DFT results

Compound	Symmetry	System	Method	Remark	Result
hafnium ditelluride (0001) (P-3m1) deposited on cadmium bromide (0001) (P6<sub>3</sub>mc) [4H polytype]	-	-	r2SCAN+rVV10	-	shortest interfacial contact distance 3.99 Å; interface dipole potential 0.0559 eV
Ba<sub>5</sub>Fe<sub>3</sub>W<sub>2</sub>O<sub>15</sub>	C2/m, #12	-	r2SCAN+U	-	⟨q<sub>Bader</sub>⟩(Ba) 1.59 e; ⟨q<sub>Bader</sub>⟩(Fe) 1.77 e; ⟨q<sub>Bader</sub>⟩(W) 3.14 e; ⟨q<sub>Bader</sub>⟩(O) -1.30 e
SrPd<sub>3</sub>O<sub>6</sub>	Cmmm, #65	temperature: 600 K	DFT (r2SCAN)	-	percentage ratio of third-order to harmonic forces under classical thermal sampling 20; 4ph percentage of the scattering rate of heat-carrying modes 12; percentage contribution of tunneling to thermal conductivity 2
SrPa(BO<sub>3</sub>)<sub>2</sub>	R-3, #148	-	hybrid DFT (HSE06)	-	computed minimum direct band gap 3.02 eV
CaAuSn	Imm2, #44	-	DFT (r2SCAN)	-	mean imaginary dielectric constant ε₂ due to interband transitions at wavelengths of 800 to 2500 nm 15
AgInSnS<sub>4</sub>	P4<sub>1</sub>22, #91	-	DFT (r2SCAN)	-	average volume per atom 22.6 Å3/atom
LiTl<sub>2</sub>MnF<sub>6</sub>	I4/mmm, #139	-	hybrid DFT (HSE06)	-	computed minimum direct band gap 3.04 eV; computed band gap with SOC 3.04 eV
NbRu<sub>6</sub>Ga<sub>5</sub>	Cmmm, #65	-	DFT (r2SCAN)	-	ε<sub>2</sub>^inter(3 eV) 20; ε<sub>2</sub>^inter(5 eV) 9.3
Sc<sub>2</sub>GeTe	R-3m, #166	-	DFT (r2SCAN)	-	average Bader volume of Sc 12.0 Å3; average Bader volume of Ge 32.3 Å3; average Bader volume of Te 37.4 Å3
rhombohedral Ba<sub>2</sub>BiSbO<sub>6</sub>	-	(0001) biaxial strain, ε = -2%	DFT (PBEsol)	-	computed band-gap energy 1.84 eV
BaAl<sub>2</sub>O(BO<sub>3</sub>)<sub>2</sub>	R32, #155	-	DFT (r2SCAN)	signs depend on the cell's orientation	second-order NLO tensor element d<sub>11</sub> -1.13 pm/V
SbP3O9	C2221	-	DFT (r2SCAN)	elastically unstable	elastic stiffness constant C<sub>44</sub> 8.1 GPa; elastic stiffness constant C<sub>55</sub> -3.4 GPa; elastic stiffness constant C<sub>66</sub> -4.9 GPa
Sr2ZnGa	P21/m	-	DFT (r2SCAN)	-	hyperbolic window width 0.00 eV; mean imaginary dielectric constant ε₂ due to interband transitions at wavelengths of 800 to 2500 nm 31
lithium calcium uranium sulfide (Li2Ca2US6)	C2/m	-	r2SCAN shifted to the HSE06 gap	-	computed excess of the optical onset over the energy gap 0.23 eV; direct absorption onset at α = 10 μm⁻¹ 2.94 eV; direct contribution to the absorption coefficient at 589 nm 0.00 per μm; ideal solar conversion efficiency of a 0.5 micron thick PV cell without phonon-assisted absorption 9.4 %
Y<sub>2</sub>MoO<sub>5</sub>	P-1, #2	-	DFT (r2SCAN)	-	ΔE<sub>f</sub> -3.22 eV per atom
Sc<sub>8</sub>Fe<sub>2</sub>Pd	C2/m, #12	-	DFT (r2SCAN)	-	minimum Sc–Pd interatomic distance 2.63 Å; minimum Sc–Fe interatomic distance 2.64 Å